Compound, Symmetry, System, Theory, Remark, Result, expt.
LaPdCuGa2, P4/nmm, -, r2SCAN meta-GGA, -, interband ε2 at 3 eV 6.4; interband ε2 at 5 eV 6.8, -
amorphous B₀.₅Zr₀.₅O₁.₀₇N₀.₄₆ gate dielectric on 4H-SiC, -, -, r²SCAN with hybrid band edges, a learned potential made the glass, valence band discontinuity (hole barrier) 1.387 eV, -
O1-NiO2, P-3m1, O 1s core level, HSE06 hybrid DFT, -, EB measured from E_VBM 526.83 eV, -
C₁₁H₁₁NO₃, #2, -, r²SCAN+rVV10, -, average Bader volume of C 8.9 Å^3; average Bader volume of H 6.3 Å^3; average Bader volume of O 17.1 Å^3; average Bader volume of N 13.3 Å^3, -
HfTi4C5, I4/m, -, r²SCAN-L, -, DOS within ~0.4 eV of EF 0.149 states/eV per atom, -
ZrIrAl, Pnma, -, r2SCAN meta-GGA, -, ratio of absorption cross-section to particle volume for a small sphere suspended in water at wavelengths of 400 to 700 nm 13 μm²/μm³; ratio of absorption cross-section to particle volume for a small sphere suspended in water at wavelengths of 700 to 1350 nm 4.8 μm²/μm³, -
zircon-structured ScPO₄(100)/Mo(110) interface, -, -, r²SCAN+rVV10 with HSE06 band edges, -, ΦBn 1.92 eV, -
IrPdNi₂Si₂, #99, -, DFT-LDA, -, average volume per atom 12 Å³/atom, -
Cd₂ZnTe₂Se, #36, substitutional lithium on the cadmium site (Li_{Cd}), HSE06 hybrid DFT, -, acceptor ionization energy (-1/0) 0.06 eV; (-1/0) charge transition level below the CBM 1.69 eV, -
BaCaGa₄O₈, #44, -, "PBEsol, with HSE06's band energies", -, "share of electron resistivity from LA and TA phonon scattering (nearest 5%) 5 %; electron transport lifetime τtr 12 fs; electron mobility μe along the most favorable axis, from full electron–phonon matrix elements 59 cm²/(V s); absolute value of the Seebeck coefficient S at n = 10¹⁸ cm⁻³ (n-type, same model) 330 uV/K; m*_DOS (electrons, HSE06 bands) 0.37 m_0; n-type weighted mobility μn(md*/m0)^(3/2) 13 cm²/(V s)", -
KRbSe₂O₈F₂, #1, -2% (010) biaxial strain, HSE06 hybrid DFT, -, theoretical E_gap 5.7 eV, -
Rh₀.₅Ga₁.₅O₃, #167, random mixed crystal, HSE06 hybrid DFT, -, theoretical band gap with SOC 3.50 eV, -
C₁₂H₂₈Cl₂CuN₄O₁₀, #2, -, r²SCAN+rVV10, -, net magnetization 0.0 μ_B/atom, -
Mn3Pd2Au3, P-62m, -, r2SCAN meta-GGA, -, plasma energy ħω_p 4.16 eV; Fermi-surface rms average of vF 6.28 ×10⁵ m/s; ρ0 × λ 19.0 ×10⁻¹⁶ Ω m²; minimum plasma energy ħω_p 3.85 eV; maximum plasma energy ħω_p 4.71 eV; resistivity × MFP along the best axis 15.8 ×10⁻¹⁶ Ω m², -
Rb₂BaBi₂O₇, #139, -, r2SCAN meta-GGA, -, mean atoms-in-molecules (AIM) charge on Rb 0.85 e; mean atoms-in-molecules (AIM) charge on Ba 1.61 e; mean atoms-in-molecules (AIM) charge on Bi 2.55 e; mean atoms-in-molecules (AIM) charge on O -1.20 e, -
Au₆Zn₂In, #12, -, r2SCAN meta-GGA, -, E_form -0.2 eV/atom, -
Ir2RhCu21, P2/m, -, DFT (PBEsol), -, DOS within ~0.4 eV of EF 0.501 states/eV per atom, -
K4SnO4, P-1, "K vacancy, site 2i at 0.26 0.91 0.33", r²SCAN with HSE06 band edges, further charges may be stable, acceptor ionization energy (-1/0) 1.50 eV; (-1/0) charge transition level below the CBM 2.50 eV, -
Sr6Ga2RuO12, C2/m, -, r2SCAN meta-GGA, -, net magnetization 0.0 μ_B/atom, -
Hf₄AuGa, #97, -, PET-MAD-S 1.6 (machine-learned potential), -, softest optical mode frequency at q = 0 (negative if unstable) 84.57 cm^-1, -
Sc2InAlN4, P4mm, "(110) surface, 11.1 Å film", HSE06 hybrid DFT, -, surface energy σ 0.9 J m-2, -
K3Na(SeO3)2, P-3m1, -, r2SCAN meta-GGA, -, "Pugh's ratio B/G 2.06; longitudinal sound velocity vL 4.19 km s⁻¹; vt 2.28 km s⁻¹; mean sound speed 2.54 km s⁻¹; θD 292 K; κph,min 0.72 W/(m·K)", -
Ba₂MnTaO₆, #15, -, r²SCAN+U, -, average volume per atom 13 Å³/atom, -
hexagonal CdS(10-10) on an orthorhombic Mg₂SiO₄(100) substrate, -, -, r²SCAN+rVV10 with HSE06 band edges, -, band offset VBM(CdS) − VBM(Mg₂SiO₄) 1.20 eV; band offset CBM(CdS) − CBM(Mg₂SiO₄) -3.39 eV, -
La₂GeSb, #63, -, r²SCAN+rVV10, -, electronic density of states at the Fermi level N(EF) 0.50 per eV per atom, -
BaAgAuIn, R3m, -, r2SCAN meta-GGA, -, average Bader volume of Ba 30.0 Å^3; average Bader volume of Ag 26.1 Å^3; average Bader volume of Au 30.5 Å^3; average Bader volume of In 26.7 Å^3, -
K2CeBr2Cl4, C2/m, -, r²SCAN+rVV10, -, energy above hull (E_hull) 31 meV atom⁻¹; cohesive energy of the solid 3.78 eV/atom; D_calc 3.07 g/cc, -
K₂SnF₆·H₂O, #70, -, r²SCAN shifted to the HSE06 gap, -, "lowest photon energy with direct absorption coefficient α_dir ≥ 1 μm⁻¹ 7.33 eV; theoretical absorption onset relative to the band gap 0.85 eV; lowest photon energy with direct absorption coefficient α_dir ≥ 10 μm⁻¹ 8.58 eV; direct-transition absorption coefficient α(589 nm) 0.00 per μm; ideal solar cell efficiency η (thickness L = 0.5 μm, direct absorption) 0.0 %", -
CsLuNb₆Cl₁₈, #163, -, r²SCAN + SOC, -, r2SCAN-calculated gap including spin-orbit effects 1.07 eV, -
SrPuO₄, #12, -, r²SCAN shifted to the HSE06 gap, -, refractive index n for 589 nm light polarised normal to (001) 2.53; a-axis refractive index at 589 nm 2.87; refractive index at 589 nm for light polarized along b 3.65, -
lithium tantalate, #62, under 12 GPa pressure, HSE06 hybrid DFT, -, lattice parameter a 5.066 Å; b-axis lattice constant 7.258 Å; cell length c 4.653 Å; D_calc 9.158 g/cc; ⟨dNN⟩ 1.858 Å; minimum first-shell distance around O 1.827 Å, "LiTaO3 (R3c) at ambient pressure: density 7450 kg/m³ (single crystal, trigonal 3m)"
In₄Ga₂Te₃Se₃, #156, -, PET-MAD-S 1.6+D3(BJ) (machine-learned potential), -, elastic stiffness constant C44 9.43 GPa; Poisson's ratio (Hill) 0.232, -